Within r2SCAN, harmonic, intermetallic SrAu$_{4}$Zn$_{6}$ [#187] is found to have a ratio of upper to lower edge energy of the lowest-energy phonon gap with the r2SCAN meta-GGA (taken as 1 if gapless) of 1, a zero-point vibrational energy (ZPVE) from the r2SCAN meta-GGA of 20.4 meV/atom and a vib. entropy (298 K, r2SCAN) of 484 J/(mol K).

Within r2SCAN, harmonic, tungsten silicide (WSi) [#129] is found to have a ratio of upper to lower edge energy of the lowest-energy phonon gap with the r2SCAN meta-GGA (taken as 1 if gapless) of 1.3, a zero-point vibrational energy (ZPVE) from the r2SCAN meta-GGA of 46.3 meV/atom and a vib. entropy (298 K, r2SCAN) of 48.8 J/(mol K).

Within harmonic phonons (r2SCAN, with PBEsol+U's Born charges), TcSi15N32 [R-3] is found to have a ratio of upper to lower edge energy of the lowest-energy phonon gap with the r2SCAN meta-GGA (taken as 1 if gapless) of 1.11, a zero-point vibrational energy (ZPVE) from the r2SCAN meta-GGA of 120.3 meV/atom, a vib. entropy (298 K, r2SCAN) of 312 J/(mol K) and a molar heat capacity at constant volume at 298 K (harmonic, r²SCAN) of 581 J/(mol K).

Within r2SCAN+rVV10, harmonic, Tl$_{2}$GeTe$_{4}$ [#62] (element: Tl) is found to have a ratio of upper to lower edge energy of the lowest-energy phonon gap with the r2SCAN meta-GGA (taken as 1 if gapless) of 1.29, a zero-point vibrational energy (ZPVE) from the r2SCAN meta-GGA of 15.4 meV/atom, a vib. entropy (298 K, r2SCAN) of 382.9 J/(mol K), an average vibrational frequency of Tl (r2SCAN) of 36 cm⁻¹ and a Tl-sublattice mean force constant at the r2SCAN level of 19 N/m.

V$_{3}$Co$_{2}$PN [#227] was studied in r2SCAN, harmonic, where its ratio of upper to lower edge energy of the lowest-energy phonon gap with the r2SCAN meta-GGA (taken as 1 if gapless) equals 1.1, its zero-point vibrational energy (ZPVE) from the r2SCAN meta-GGA equals 56.8 meV/atom, its vib. entropy (298 K, r2SCAN) equals 140.0 J/(mol K) and its volumetric heat capacity at 298 K in the harmonic approximation (r2SCAN) equals 3.25 MJ/(m³·K).

Within r2SCAN, harmonic, Ba$_{2}$Sc$_{8}$Ni$_{7}$Sb$_{8}$S$_{2}$ [#115] is found to have a ratio of upper to lower edge energy of the lowest-energy phonon gap with the r2SCAN meta-GGA (taken as 1 if gapless) of 1, a zero-point vibrational energy (ZPVE) from the r2SCAN meta-GGA of 31.9 meV/atom and a vib. entropy (298 K, r2SCAN) of 869 J/(mol K).

lithium rhenium bromide (Li$_{2}$ReBr$_{6}$) [#12] was studied in harmonic phonons (r2SCAN+rVV10, with PBEsol+U's Born charges), where its ratio of upper to lower edge energy of the lowest-energy phonon gap with the r2SCAN meta-GGA (taken as 1 if gapless) equals 1.09, its zero-point vibrational energy (ZPVE) from the r2SCAN meta-GGA equals 27.3 meV/atom, its vib. entropy (298 K, r2SCAN) equals 346.5 J/(mol K) and its molar heat capacity at constant volume at 298 K (harmonic, r²SCAN) equals 213.3 J/(mol K).

Within r2SCAN+rVV10, harmonic, silver telluride (AgTe$_{2}$) [#205] is found to have a ratio of upper to lower edge energy of the lowest-energy phonon gap with the r2SCAN meta-GGA (taken as 1 if gapless) of 1.43, a zero-point vibrational energy (ZPVE) from the r2SCAN meta-GGA of 16.4 meV/atom and a vib. entropy (298 K, r2SCAN) of 148.8 J/(mol K).

Within r2SCAN, harmonic, calcium titanium oxide (Ca$_{2}$Ti$_{3}$O$_{8}$) [#12] is found to have a ratio of upper to lower edge energy of the lowest-energy phonon gap with the r2SCAN meta-GGA (taken as 1 if gapless) of 1, a zero-point vibrational energy (ZPVE) from the r2SCAN meta-GGA of 69.1 meV/atom and a vib. entropy (298 K, r2SCAN) of 230 J/(mol K).

Within r2SCAN, harmonic, intermetallic TaCu$_{3}$ [#129] is found to have a ratio of upper to lower edge energy of the lowest-energy phonon gap with the r2SCAN meta-GGA (taken as 1 if gapless) of 1, a zero-point vibrational energy (ZPVE) from the r2SCAN meta-GGA of 29.0 meV/atom and a vib. entropy (298 K, r2SCAN) of 139.2 J/(mol K).

Within r2SCAN+rVV10, harmonic, scandium bismuth selenide (Sc$_{4}$Bi$_{3}$Se) [#123] (element: Se) is found to have a ratio of upper to lower edge energy of the lowest-energy phonon gap with the r2SCAN meta-GGA (taken as 1 if gapless) of 1.09, a zero-point vibrational energy (ZPVE) from the r2SCAN meta-GGA of 25.0 meV/atom, a vib. entropy (298 K, r2SCAN) of 315.2 J/(mol K), an average vibrational frequency of Se (r2SCAN) of 125 cm⁻¹, a Se-sublattice mean force constant at the r2SCAN level of 80 N/m and a r2SCAN rms vibrational amplitude of Se per Cartesian direction at 0 K of 0.0439 Å.

Within r2SCAN+rVV10, harmonic, SiB2CS2 [R3m] is found to have a ratio of upper to lower edge energy of the lowest-energy phonon gap with the r2SCAN meta-GGA (taken as 1 if gapless) of 1.04, a zero-point vibrational energy (ZPVE) from the r2SCAN meta-GGA of 99.1 meV/atom and a vib. entropy (298 K, r2SCAN) of 64.8 J/(mol K).

scandium nickel arsenide (ScNiAs) [#216] was studied in r2SCAN, harmonic, where its ratio of upper to lower edge energy of the lowest-energy phonon gap with the r2SCAN meta-GGA (taken as 1 if gapless) equals 1.17, its zero-point vibrational energy (ZPVE) from the r2SCAN meta-GGA equals 37.4 meV/atom and its vib. entropy (298 K, r2SCAN) equals 83.7 J/(mol K).

defect chalcopyrite zinc gallium sulfide (ZnGa2S4) [#82] was studied in r2SCAN, harmonic, where its ratio of upper to lower edge energy of the lowest-energy phonon gap with the r2SCAN meta-GGA (taken as 1 if gapless) equals 1.2, its zero-point vibrational energy (ZPVE) from the r2SCAN meta-GGA equals 42.4 meV/atom and its vib. entropy (298 K, r2SCAN) equals 195.3 J/(mol K).

BeMoO4 [P-1] was studied in r2SCAN+rVV10, harmonic, where its ratio of upper to lower edge energy of the lowest-energy phonon gap with the r2SCAN meta-GGA (taken as 1 if gapless) equals 1.2, its zero-point vibrational energy (ZPVE) from the r2SCAN meta-GGA equals 88.7 meV/atom and its vib. entropy (298 K, r2SCAN) equals 94.8 J/(mol K).

zinc sulfide (Zn$_{16}$S$_{15}$) [#217] was studied in r2SCAN, harmonic, where its ratio of upper to lower edge energy of the lowest-energy phonon gap with the r2SCAN meta-GGA (taken as 1 if gapless) equals 1.31, its zero-point vibrational energy (ZPVE) from the r2SCAN meta-GGA equals 38.8 meV/atom and its vib. entropy (298 K, r2SCAN) equals 949 J/(mol K).

Within r2SCAN, harmonic, CaNb$_{2}$CN$_{2}$ [#194] is found to have a ratio of upper to lower edge energy of the lowest-energy phonon gap with the r2SCAN meta-GGA (taken as 1 if gapless) of 1.09, a zero-point vibrational energy (ZPVE) from the r2SCAN meta-GGA of 67.7 meV/atom and a vib. entropy (298 K, r2SCAN) of 106.2 J/(mol K).

Within r2SCAN+rVV10, harmonic, HfGe2MoTe3O2F16 [C2] is found to have a ratio of upper to lower edge energy of the lowest-energy phonon gap with the r2SCAN meta-GGA (taken as 1 if gapless) of 1.03, a zero-point vibrational energy (ZPVE) from the r2SCAN meta-GGA of 54.7 meV/atom and a vib. entropy (298 K, r2SCAN) of 675 J/(mol K).

Cs$_{2}$Sb$_{3}$Te$_{6}$ [#12] was studied in r2SCAN+rVV10, harmonic, where its ratio of upper to lower edge energy of the lowest-energy phonon gap with the r2SCAN meta-GGA (taken as 1 if gapless) equals 1, its zero-point vibrational energy (ZPVE) from the r2SCAN meta-GGA equals 15.0 meV/atom and its vib. entropy (298 K, r2SCAN) equals 566 J/(mol K).

samarium zirconate (Sm2Zr2O7) [#227] was studied in r2SCAN, harmonic, where its ratio of upper to lower edge energy of the lowest-energy phonon gap with the r2SCAN meta-GGA (taken as 1 if gapless) equals 1.04, its zero-point vibrational energy (ZPVE) from the r2SCAN meta-GGA equals 59.6 meV/atom and its vib. entropy (298 K, r2SCAN) equals 248 J/(mol K).

Within r2SCAN, harmonic, iron titanium silicide (Fe$_{2}$TiSi) [#225] is found to have a ratio of upper to lower edge energy of the lowest-energy phonon gap with the r2SCAN meta-GGA (taken as 1 if gapless) of 1, a zero-point vibrational energy (ZPVE) from the r2SCAN meta-GGA of 55.3 meV/atom and a vib. entropy (298 K, r2SCAN) of 75.6 J/(mol K).

Within r2SCAN, harmonic, ordered Hf$_{0.5}$Zr$_{0.5}$O$_{2}$ [#119] is found to have a ratio of upper to lower edge energy of the lowest-energy phonon gap with the r2SCAN meta-GGA (taken as 1 if gapless) of 1.03, a zero-point vibrational energy (ZPVE) from the r2SCAN meta-GGA of 66.7 meV/atom and a vib. entropy (298 K, r2SCAN) of 58.5 J/(mol K).

Li4Ga3AlGe4 [P-4m2] was studied in r2SCAN, harmonic, where its ratio of upper to lower edge energy of the lowest-energy phonon gap with the r2SCAN meta-GGA (taken as 1 if gapless) equals 1.08, its zero-point vibrational energy (ZPVE) from the r2SCAN meta-GGA equals 41.2 meV/atom and its vib. entropy (298 K, r2SCAN) equals 332 J/(mol K).

ZrMoBN [#63] was studied in r2SCAN, harmonic, where its ratio of upper to lower edge energy of the lowest-energy phonon gap with the r2SCAN meta-GGA (taken as 1 if gapless) equals 1.37, its zero-point vibrational energy (ZPVE) from the r2SCAN meta-GGA equals 71.2 meV/atom and its vib. entropy (298 K, r2SCAN) equals 65.2 J/(mol K).

Within r2SCAN, harmonic, scandium(II) oxide (ScO) [#59] is found to have a ratio of upper to lower edge energy of the lowest-energy phonon gap with the r2SCAN meta-GGA (taken as 1 if gapless) of 1, a zero-point vibrational energy (ZPVE) from the r2SCAN meta-GGA of 59.2 meV/atom and a vib. entropy (298 K, r2SCAN) of 38.4 J/(mol K).

lead aluminate (PbAl2O4) [#40] was studied in r2SCAN, harmonic, where its ratio of upper to lower edge energy of the lowest-energy phonon gap with the r2SCAN meta-GGA (taken as 1 if gapless) equals 1.06, its zero-point vibrational energy (ZPVE) from the r2SCAN meta-GGA equals 76.7 meV/atom and its vib. entropy (298 K, r2SCAN) equals 140.0 J/(mol K).

calcium beryllium nitride (CaBe$_{2}$N$_{2}$) [#127] was studied in r2SCAN, harmonic, where its ratio of upper to lower edge energy of the lowest-energy phonon gap with the r2SCAN meta-GGA (taken as 1 if gapless) equals 1, its zero-point vibrational energy (ZPVE) from the r2SCAN meta-GGA equals 98.5 meV/atom and its vib. entropy (298 K, r2SCAN) equals 69.0 J/(mol K).

Within r2SCAN, harmonic, manganese cobalt silicide (Mn$_{2}$Co$_{3}$Si) [#164] is found to have a ratio of upper to lower edge energy of the lowest-energy phonon gap with the r2SCAN meta-GGA (taken as 1 if gapless) of 1, a zero-point vibrational energy (ZPVE) from the r2SCAN meta-GGA of 47.2 meV/atom and a vib. entropy (298 K, r2SCAN) of 134.4 J/(mol K).

intermetallic ZrCoGa [#189] was studied in r2SCAN, harmonic, where its ratio of upper to lower edge energy of the lowest-energy phonon gap with the r2SCAN meta-GGA (taken as 1 if gapless) equals 1, its zero-point vibrational energy (ZPVE) from the r2SCAN meta-GGA equals 32.3 meV/atom and its vib. entropy (298 K, r2SCAN) equals 93.9 J/(mol K).

Al$_{4}$Si$_{3}$O$_{12}$ [#122] was studied in r2SCAN, harmonic, where its ratio of upper to lower edge energy of the lowest-energy phonon gap with the r2SCAN meta-GGA (taken as 1 if gapless) equals 1.16, its zero-point vibrational energy (ZPVE) from the r2SCAN meta-GGA equals 99.6 meV/atom and its vib. entropy (298 K, r2SCAN) equals 200 J/(mol K).

scandium tungsten nitride (ScWN$_{2}$) [#2] was studied in r2SCAN+rVV10, harmonic, where its ratio of upper to lower edge energy of the lowest-energy phonon gap with the r2SCAN meta-GGA (taken as 1 if gapless) equals 1.02, its zero-point vibrational energy (ZPVE) from the r2SCAN meta-GGA equals 73.3 meV/atom and its vib. entropy (298 K, r2SCAN) equals 66.8 J/(mol K).

Within r2SCAN, harmonic, MgSnO$_{2}$F$_{2}$ [#51] (element: Sn) is found to have a ratio of upper to lower edge energy of the lowest-energy phonon gap with the r2SCAN meta-GGA (taken as 1 if gapless) of 1, a zero-point vibrational energy (ZPVE) from the r2SCAN meta-GGA of 65.0 meV/atom, a vib. entropy (298 K, r2SCAN) of 112.2 J/(mol K), an average vibrational frequency of Sn (r2SCAN) of 218 cm⁻¹, a Sn-sublattice mean force constant at the r2SCAN level of 454 N/m and a r2SCAN rms vibrational amplitude of Sn per Cartesian direction at 0 K of 0.0296 Å.